{"compound": "triclinic C₂₁H₁₄FIO₂S", "space_group": "P1̄", "method": "r2SCAN+rVV10", "theoretical lowest direct bandgap [eV]": 2.60, "theoretical Eg^SOC [eV]": 2.59}
{"compound": "monoclinic ytterbium zinc fluoride (YbZnF₄)", "space_group": "P2₁/c", "method": "HSE06", "theoretical lowest direct bandgap [eV]": 0.28}
{"compound": "orthorhombic barium orthogermanate (Ba₂GeO₄)", "space_group": "Pnma", "method": "HSE06", "theoretical lowest direct bandgap [eV]": 5.94}
{"compound": "Na2NiC4", "space_group": "C2/m", "method": "HSE06", "theoretical lowest direct bandgap [eV]": 2.45, "ρ_calc [g/cc]": 2.54, "E_hull (compound itself excluded from the hull) [meV atom⁻¹]": 318}
{"compound": "Y2MnFeO6", "space_group": "P21/c", "method": "r2SCAN+U", "theoretical lowest direct bandgap [eV]": 1.33}
{"compound": "rhombohedral lutetium bismuth oxide (LuBiO₃)", "space_group": "R3̄", "method": "HSE06", "theoretical lowest direct bandgap [eV]": 3.70, "theoretical Eg^SOC [eV]": 3.45, "theoretical minimum direct band gap with spin-orbit coupling [eV]": 3.45}
{"compound": "ScInSe2", "space_group": "R-3m", "method": "r2SCAN", "theoretical lowest direct bandgap [eV]": 0.95}
{"compound": "trigonal ordered Rb₀.₅K₁.₅CdH₄", "space_group": "P3̄m1", "method": "r2SCAN", "theoretical lowest direct bandgap [eV]": 3.54}
{"compound": "orthorhombic lithium cobalt oxide (Li₁₁Co₂O₈)", "space_group": "Pmm2", "method": "HSE06", "theoretical lowest direct bandgap [eV]": 2.19}
{"compound": "NaInS2", "space_group": "R-3m", "method": "HSE06", "theoretical lowest direct bandgap [eV]": 3.03}
{"compound": "orthorhombic Rb₄P₂₁I", "space_group": "Cmcm", "method": "HSE06", "theoretical lowest direct bandgap [eV]": 1.99, "theoretical Eg^SOC [eV]": 1.90, "theoretical minimum direct band gap with spin-orbit coupling [eV]": 1.99}
{"compound": "orthorhombic Zn₂SiO₅", "space_group": "Imm2", "method": "HSE06", "theoretical lowest direct bandgap [eV]": 4.45}
{"compound": "trigonal ordered K₁.₅Li₀.₅MgCl₄", "space_group": "P3̄m1", "method": "r2SCAN+rVV10", "theoretical lowest direct bandgap [eV]": 5.59}
{"compound": "Ba2ZrOSe3", "space_group": "Immm", "method": "r2SCAN+rVV10", "theoretical lowest direct bandgap [eV]": 1.22}
{"compound": "cubic BaSrBiFeO₆", "space_group": "F4̄3m", "method": "HSE06", "theoretical lowest direct bandgap [eV]": 1.29}
{"compound": "monoclinic strontium chromium fluoride (SrCr₂F₆)", "space_group": "C2/m", "method": "HSE06", "theoretical lowest direct bandgap [eV]": 3.91}